{"compound": "WCo5", "space_group": "P-62m, no. 189", "method": "GGA-PBEsol", "magnetic moment [μB per atom]": 0.6}